Crystal & Symmetry & Theory & Remark & Result \\
\hline
HfPt5 & Cmmm & rev-vdW-DF2 & - & unit cell volume (Z = 2) 191.6 Å³ \\
α-HC(NH2)2SnI3 & Amm2 & r2SCAN & - & volume of the unit cell (Z = 2) 515.0 Å³ \\
anti-CdI2-type Ti$_2$O & - & WC & - & unit cell volume (Z = 1) 35.90 Å³ \\
trigonal GeSi$_3$C$_4$ & P3m1, #156 & GFN1-xTB (tight binding) & - & volume of the unit cell (8 atoms) 92.28 Å³; volume per atom 11.53 Å³ \\
rhombohedral MgHfN$_2$ & R$\bar{3}$m, #166 & PET-OMAD-S (machine-learned potential) & - & unit-cell volume (hexagonal axes, Z = 3) 132.9 Å³ \\
NiNb2O6 & C2/m & PBEsol & - & volume of the unit cell (Z = 2) 213.0 Å³ \\
MgBeGe2P4 & I-4 & HSE06 & - & unit-cell volume (Z = 2) 314.6 Å³ \\
cubic FeN & F$\bar{4}$3m, #216 & r2SCAN & - & unit cell volume 87.60 Å³; number of atoms in the cell 8 \\
B5N2P2As & I-4m2 & MACE-MPA-0 (machine-learned potential) & - & cell volume 194.9 Å³; number of atoms in the cell 20 \\
Mg2CoH5 & P4/nmm & r2SCAN & - & unit cell volume (Z = 2) 127.5 Å³ \\
delta-Er$_2$S$_3$ & - & r2SCAN & - & cell volume 692.4 Å³; number of atoms in the cell 30; volume per atom 23.08 Å³ \\
CuSbF6 & R-3 & r2SCAN & - & unit cell volume (hexagonal axes, 24 atoms) 357.4 Å³ \\
4H-ZnSe & - & PBEsol & - & volume of the conventional unit cell 179.6 Å³; number of atoms in the cell 8 \\
orthorhombic TiZr$_2$O$_6$ & Immm, #71 & PBE & - & unit-cell volume (18 atoms) 190.6 Å³ \\
monoclinic Ca$_2$La$_4$Co$_3$Ni & Cm, #8 & MACE-MPA-0 (machine-learned potential) & doubtful: it relaxed to a cell whose proportions differ from the given one's by over 8% & volume of the conventional unit cell 532.3 Å³; number of formula units Z 2 \\
In2B2P3As & Pmm2 & WC & - & cell volume V 147.5 Å³; number of formula units Z 1 \\
tetragonal NbRuPtAl & P4mm, #99 & PET-MAD-S 1.6 (machine-learned potential) & - & unit-cell volume 60.12 Å³; number of atoms in the cell 4; volume per atom 15.03 Å³ \\
Lu5N3O3 & Pmm2 & SevenNet-l3i5 (machine-learned potential) & - & cell volume (Z = 1) 205.2 Å³ \\
CdSnBi2 & Fm-3m & r2SCAN & - & unit cell volume 459.1 Å³; number of formula units Z 4 \\
tetragonal Nb$_6$MoZn & I4/mmm, #139 & HSEsol & - & cell volume 268.4 Å³; number of atoms in the cell 16 \\
hexagonal NbCo$_3$ & P6$_3$mc, #186 & LDA & - & volume of the conventional unit cell 276.0 Å³; number of atoms in the cell 24 \\
monoclinic K$_3$Cu$_2$Mn$_2$F$_{12}$ & C2/m, #12 & r2SCAN & - & unit cell volume (Z = 2) 522.1 Å³; volume per atom 13.74 Å³ \\
Li4PdIrO6 & C2 & r2SCAN & - & unit cell volume 219.6 Å³; number of atoms in the cell 24 \\
monoclinic SnGeTe$_2$ & Cm, #8 & r2SCAN & - & unit cell volume 243.7 Å³; number of atoms in the cell 8 \\